r2SCAN with HSE06 band edges gives Mn on Sn's site in cubic BaSnO3 [Pm-3m] (remark: further charges may be stable) a no. of unpaired e⁻ (charge 0) of 3.
r2SCAN meta-GGA gives Hf2FePtBi2 [I-42d] (temp. 600 K) a cubic anharmonicity of the forces at classical thermal amplitudes as a percentage of the harmonic term of 18, a percentage contribution of four-phonon processes to the scattering of heat-carrying phonons of 6 and a wave-like tunneling share of κL in percent of 7.
r2SCAN meta-GGA predicts that Sr2YGaS5 [Cmc21] has an electron effective mass of 0.37 m_0.
r2SCAN meta-GGA gives Zr2MoPd [Fm-3m] a net magnetization of 0.0 μB per atom.
r2SCAN+rVV10 gives Bi(0001) on ZrO2(001) (baddeleyite structure) (remark: this method failed a lab check: a work of adhesion's change between two substrates) a work of interfacial separation per unit area of 0.43 J m⁻², a work of adhesion (capped at twice the metal surface energy) of 0.43 J m⁻² and a contact angle θ of 67 deg.
r2SCAN meta-GGA gives FrCuScF6 [Imma] an electron effective mass of 18.00 m_0.
HSE06 hybrid DFT predicts that ThHTeI [R3m] has a calculated minimum direct energy gap of 2.77 eV, a calculated E_gap with SO coupling of 2.30 eV and a calculated minimum vertical band gap in the presence of SOC of 2.49 eV.
r2SCANh, of the electrons alone, at long wavelengths gives Sr6CdHf(BO3)6 [R-3] a refractive index anisotropy (Δn) of 0.032 and a n of 1.740.
r2SCAN meta-GGA predicts that YRh2PtB [P4/mmm] has a Raman scattering efficiency S of the strongest mode of 0 ×10⁻⁹ per cm per sr and a Raman efficiency (total) of 0 ×10⁻⁹ per cm per sr.
MGGAC predicts that V4Mn2Ir5Ru [I4/mmm] has a net magnetization of 1.2 μB per atom.
r2SCAN meta-GGA predicts that CaRh4Si3 [P4/mmm] has a rigidity modulus of 71.7 GPa, a Young's modulus of elasticity of 186 GPa, a Poisson ratio (ν) of 0.30, a density of 7.07 g/cm³, a bulk modulus −V(∂P/∂V) of 151 GPa and an elastic anisotropy index Aᵁ of 0.64.
DFT (PBEsol) gives Be2Zn2S3Se [P3m1] a frequency of the lowest Γ-point optical mode (negative values denote imaginary frequencies) of 53.96 cm-1, a one-third of the trace of the high-frequency dielectric tensor of 6.015, a mean long-wavelength refractive index of 2.453 and an extraordinary minus ordinary refractive index of 0.043.
r2SCAN meta-GGA predicts that Hf2Zr [P6/mmm] (no spin) has a density of 11.00 g/cm³ and an electronic density of states at the Fermi level N(EF) of 0.85 per eV per atom.
r2SCAN+SOC predicts that Pb2SeTe [P4/nmm] (remark: doubtful: it includes the strain energy of another functional's geometry) has an E_form of -0.5 eV per atom.
r2SCAN meta-GGA gives Ba3TiO5 [I4/mcm] an E_form of -3.2 eV per atom.
r2SCAN meta-GGA gives Zr6CoPd [I4/mmm] a net magnetization of 0.1 μB per atom.
r2SCAN with HSE06 band edges gives a fluorine-on-oxygen antisite in Rb2Bi2(SeO3)3F2 [Cm] (2a site at x = 0.94, y = 0, z = 0.42, growth conditions giving the lowest defect formation energy) (remark: further charges may be stable) a defect formation energy with EF halfway between the VBM and CBM of 0.98 eV.
r2SCAN meta-GGA predicts that a-Si18.2Y13.5Al7.9O44.1N16.3 (remark: a learned potential made the glass) has an energy of formation of -2.721 eV per atom.
DFT (PBEsol) predicts that BaSi [Cmcm] (compare: elements) has an Eg (PBEsol) of 0.00 eV.
r2SCAN+rVV10 predicts that K2MgZn2Se4 [C2/m] has a rigidity modulus of 19.6 GPa, a Young's modulus of elasticity of 49.3 GPa, a Poisson ratio (ν) of 0.26, a density of 4.12 g/cm³, a bulk modulus −V(∂P/∂V) of 33.5 GPa and an elastic anisotropy index Aᵁ of 0.44.
r2SCAN with HSE06 band edges predicts that a tin monovacancy in alpha-PbO2-type SnO2 has a (0/+1) level relative to the valence band maximum of 1.82 eV and a (0/+1) level's depth below the conduction band minimum of 1.31 eV.
HSE06 hybrid DFT gives GaAlP2 [P3m1] an electron effective mass of 0.32 m_0.
r2SCAN+SOC predicts that n-type carriers in AgInTe2 [P-4m2] (remark: The undoped crystal's own electrons and holes change the coefficient by 10 μV/K or more up to 10¹⁸ per cm³ at 600 K and up to 10¹⁹ at 900 K, and the second set's often at heavier doping and lower temperature too. Those values hang on the gap, and on giving electrons and holes the same relaxation time. r2SCAN usually makes a gap too narrow. HSE06 gives these bands a gap of 0.45 eV) has a maximum S²σ/τ at 300 K for abs(S) ≥ 100 μV/K of 0.64 ×10¹⁰ W/(m K² s) and a maximum S²σ/τ at 600 K for abs(S) ≥ 100 μV/K of 11 ×10¹⁰ W/(m K² s).
r2SCAN meta-GGA predicts that Sc5Ni2 [Ibam] has a resistivity–mean free path product along the worst axis of 38.2 ×10⁻¹⁶ Ω m².